1. tetragonal CuSnO$_2$ (P4mm, no. 99): LDA (remark: doubtful: it relaxed to a cell whose proportions differ from the given one's by over 8%) conventional cell volume (Z = 1) 54.29 Å³
2. orthorhombic BiSbO$_4$ (Cmmm, no. 65): SG4 conventional cell volume 171.5 Å³, number of formula units Z 2, volume per atom 14.29 Å³
3. cubic CaSnO$_3$: r2SCAN conventional cell volume 64.94 Å³, number of atoms in the cell 5, volume per atom 12.99 Å³
4. cubic Ca$_2$HgPb (Fm-3m, no. 225): HISS+SOC conventional cell volume 458.6 Å³, number of formula units Z 4
5. orthorhombic ZrMo$_5$ (Cmmm, no. 65): r2SCAN+rVV10 conventional cell volume (12 atoms) 195.9 Å³, volume per atom 16.32 Å³
6. monoclinic Ba$_5$SrAu$_3$ (P2/m, no. 10): r2SCAN conventional cell volume 864.0 Å³, number of atoms in the cell 18, volume per atom 48.00 Å³
7. monoclinic In$_2$AlGaS$_4$ (Cm, no. 8): LDA conventional cell volume 357.4 Å³, number of atoms in the cell 16
8. tetragonal Ga$_2$Se$_2$Te (I4$_1$md, no. 109): LDA conventional cell volume 549.5 Å³, number of atoms in the cell 20
9. Al7P2As2Sb3 (R3m): PBE0 conventional cell volume (hexagonal axes, 42 atoms) 1040 Å³
10. HfTaS2Se2 (P2/m): rev-vdW-DF2 conventional cell volume 130.7 Å³, number of formula units Z 1, volume per atom 21.79 Å³
11. monoclinic Na$_2$CdGe$_2$Se$_6$ (Cc, no. 9): vdW-DF-cx conventional cell volume (44 atoms) 1203 Å³
12. tetragonal MgZn$_2$O$_3$ (I4/mmm, no. 139): rigid-ion Morse (force field) conventional cell volume (12 atoms) 110.5 Å³
13. hexagonal Zr$_6$SiSb$_2$ (P-62m, no. 189): r2SCAN conventional cell volume 195.7 Å³, number of formula units Z 1, volume per atom 21.74 Å³
14. orthorhombic MgCd$_2$Te$_3$ (Cmc2$_1$, no. 36): HSE06 conventional cell volume (24 atoms) 835.6 Å³
15. monoclinic C$_{12}$H$_8$Ag$_2$N$_8$O$_6$ (C2/c, no. 15): r2SCAN+rVV10 conventional cell volume (Z = 4) 1475 Å³
16. Cd3Cr9S16 (P-4m2): r2SCAN conventional cell volume 535.4 Å³, number of formula units Z 1, volume per atom 19.12 Å³
17. tetragonal W$_2$V$_2$Ge$_3$Si$_5$ (P4mm, no. 99): LDA conventional cell volume (12 atoms) 159.9 Å³, volume per atom 13.32 Å³
18. orthorhombic Sr$_2$EuCu$_8$Pb$_3$ (Pnnm, no. 58): PBE+U conventional cell volume (Z = 2) 598.4 Å³, volume per atom 21.37 Å³
19. tetragonal FeCo$_2$Pt$_3$Ni$_2$ (P4mm, no. 99): PBEsol conventional cell volume 99.38 Å³, number of formula units Z 1
20. TiAs (P4/nmm): PBEsol conventional cell volume 65.84 Å³, number of atoms in the cell 4
21. hexagonal Ti$_3$Co$_2$Al$_3$ (P-62m, no. 189): PET-OMat-S (machine-learned potential) conventional cell volume (8 atoms) 117.5 Å³
22. orthorhombic Cs$_2$AuAs (Cmcm, no. 63): LDA conventional cell volume (Z = 4) 531.2 Å³
23. monoclinic SnMoS$_4$ (P2/m, no. 10): LDA conventional cell volume 116.1 Å³, number of atoms in the cell 6
24. ZrVO4F (C2/m): r2SCAN conventional cell volume 377.2 Å³, number of formula units Z 4